Simulation summary

## SbI3 [C2/m]
r2SCAN meta-GGA results
cell volume (16 atoms): 716.8 Å³

## Co3RuCu2Al6 [I4mm]
PET-OMat-S (machine-learned potential) results
cell volume (Z = 2): 300.7 Å³
volume per atom: 12.53 Å³